First-principles data

Calculations on SrNiN₃ in C2/m with r²SCAN shifted to the HSE06 gap yield a zero-frequency electronic refractive index of 2.54, an electronic contribution to the dielectric constant of 6.45, a refractive index at 589 nm of 3.26, a birefringence Δn at long wavelengths of 1.324, an optical birefringence at 589 nm of 1.813 and a direct-transition absorption onset at α = 1 × 10⁴ cm⁻¹ of 2.05 eV.

With r²SCAN+rVV10 shifted to the HSE06 gap, we obtain for Cs3KCu2As2 in Pm a zero-frequency electronic refractive index of 2.54, an electronic contribution to the dielectric constant of 6.45, a refractive index at 589 nm of 3.05, a birefringence Δn at long wavelengths of 0.269, an optical birefringence at 589 nm of 0.768 and a direct-transition absorption onset at α = 1 × 10⁴ cm⁻¹ of 1.69 eV.

Calculations on Rb₂KTl₃Br₆ in C2/m with r²SCAN+rVV10 shifted to the HSE06 gap yield a zero-frequency electronic refractive index of 1.87, an electronic contribution to the dielectric constant of 3.49, a refractive index at 589 nm of 1.93, a birefringence Δn at long wavelengths of 0.003, an optical birefringence at 589 nm of 0.003 and an Abbe no. of 22.

With r²SCAN shifted to the HSE06 gap, we obtain for CeThN₂Te in I4mm a zero-frequency electronic refractive index of 3.13, an electronic contribution to the dielectric constant of 9.77, a refractive index at 589 nm of 3.76, a birefringence Δn at long wavelengths of 0.228, an optical birefringence at 589 nm of 0.089 and a direct-transition absorption onset at α = 1 × 10⁴ cm⁻¹ of 1.69 eV.

With r²SCAN shifted to the HSE06 gap + spin-orbit coupling, we obtain for Tl2CuI3 in Pnnm a zero-frequency electronic refractive index of 2.52, an electronic contribution to the dielectric constant of 6.33, a refractive index at 589 nm of 2.74, a birefringence Δn at long wavelengths of 0.059, an optical birefringence at 589 nm of 0.087 and a direct-transition absorption onset at α = 1 × 10⁴ cm⁻¹ of 2.72 eV.

Calculations on CsMgGaF₆ in Imma with r²SCAN shifted to the HSE06 gap yield a zero-frequency electronic refractive index of 1.44, an electronic contribution to the dielectric constant of 2.08, a refractive index at 589 nm of 1.45, a birefringence Δn at long wavelengths of 0.002, an optical birefringence at 589 nm of 0.002 and an Abbe no. of 100.

With r²SCAN+rVV10 shifted to the HSE06 gap, we obtain for C36H30As2N2O4Pd in P-1 a zero-frequency electronic refractive index of 1.86, an electronic contribution to the dielectric constant of 3.45, a refractive index at 589 nm of 1.92, a birefringence Δn at long wavelengths of 0.130, an optical birefringence at 589 nm of 0.140 and an Abbe no. of 18.

With r²SCAN+rVV10 shifted to the HSE06 gap, we obtain for Ba₃As₂S₈ in P2₁/c a zero-frequency electronic refractive index of 2.29, an electronic contribution to the dielectric constant of 5.24, a refractive index at 589 nm of 2.41, a birefringence Δn at long wavelengths of 0.060, an optical birefringence at 589 nm of 0.081 and a direct-transition absorption onset at α = 1 × 10⁴ cm⁻¹ of 3.00 eV.